r2SCAN run on Bi₂Pd₅Ca (I4/mmm, tetragonal) finished: formation energy relative to the convex hull = 83 meV atom⁻¹, cohesive energy of the solid = 3.76 eV per atom, electronic density of states at the Fermi level N(EF) = 0.45 per eV per atom, bare electronic specific heat coefficient γ = 8.40 mJ/(mol K²), density ρ = 10.68 g cm⁻³, DFT+SOC formation energy = -0.330 eV per atom
PBEsol+DMFT run on ordered Mo₀.₅W₀.₅Si₂ (Cmmm, orthorhombic) finished: Sommerfeld parameter γ = 0.534 mJ/(mol K²)
r2SCAN run on GaSO₄F (P1̄, triclinic) finished: CV at 50 K = 15.4 J/(mol K), CV at 100 K = 46.2 J/(mol K), CV at 200 K = 89.6 J/(mol K), CV at 298 K = 114.8 J/(mol K), CV at 600 K = 150.5 J/(mol K), CV at 1000 K = 164.5 J/(mol K)
PET-OMAD, anharmonic (SCPH), at 300 K, on a structure that the potential relaxed and DFT didn't run on AlSi₂As (R3m, rhombohedral), temperature: 300 finished: V(300 K) from SCPH with an ML potential = 21.72 Å³/atom, vibrational entropy at 300 K by SCPH in a learned potential = 96.8 J/(mol K)
PBEsol+DMFT run on cobalt distannide (CoSn₂) (I4/mcm, tetragonal), -0.8% equibiaxial strain in (100) finished: Sommerfeld parameter γ = 4.488 mJ/(mol K²)
first-order quasi-harmonic phonons in HSE06 (with r2SCAN's k-mesh correction) run on CaAs₂O₆ (P3̄1m, trigonal) finished: mean linear thermal expansivity αV/3 at 300 K from HSE06 = 6.3 ppm/°C, linear expansion coefficient α averaged over 300–1000 K with the HSE06 hybrid functional = 7.8 ppm/°C, average Grüneisen parameter at 300 K (HSE06) = 0.91, thermal pressure coefficient γV at 300 K calculated with HSE06 = 2.22 MPa/K, HSE06 bulk modulus (Reuss average) at 300 K = 115.8 GPa, constant-pressure heat capacity Cp at 300 K (HSE06) = 153.9 J/(mol K)
r2SCAN run on AlZn₂CuSr (Imm2, orthorhombic) finished: formation energy relative to the convex hull = 71 meV atom⁻¹, cohesive energy of the solid = 2.67 eV per atom, electronic density of states at the Fermi level N(EF) = 0.51 per eV per atom, bare electronic specific heat coefficient γ = 6.00 mJ/(mol K²), density ρ = 5.24 g cm⁻³
PBEsol+DMFT run on Ti₅S₄ (I4/m, tetragonal), (110) surface plane, film 6.6 angstroms in thickness finished: Sommerfeld parameter γ = 12.744 mJ/(mol K²)
PET-OMAD-S (machine-learned potential) run on Ga₂MgGeN₄ (I4̄2m, tetragonal) finished: lowest zone-centre optic mode frequency (negative when imaginary) = 197.9 cm-1, mean coefficient of linear thermal expansion at T = 300 K = 3.711 ppm/°C, mode-averaged Grüneisen parameter at T = 300 K = 0.730, isobaric heat capacity at 300 K = 141.68 J/(mol K), S(298.15 K) = 127.52 J/(mol K)
PBEsol+DMFT run on VMo₃Se₃Te₅ (P3m1, trigonal) finished: Sommerfeld parameter γ = 22.10 mJ/(mol K²)
r2SCAN run on Y7Rh2Te2 (Imm2) finished: formation energy relative to the convex hull = 0.0 meV atom⁻¹, cohesive energy of the solid = 4.99 eV per atom, electronic density of states at the Fermi level N(EF) = 0.66 per eV per atom, bare electronic specific heat coefficient γ = 17.1 mJ/(mol K²), density ρ = 6.04 g cm⁻³, DFT+SOC formation energy = -0.957 eV per atom
r2SCAN run on Sr3Ni4Cu4 (I-43m) finished: formation energy relative to the convex hull = 46 meV atom⁻¹, cohesive energy of the solid = 3.60 eV per atom, electronic density of states at the Fermi level N(EF) = 0.16 per eV per atom, bare electronic specific heat coefficient γ = 4.2 mJ/(mol K²), density ρ = 6.19 g cm⁻³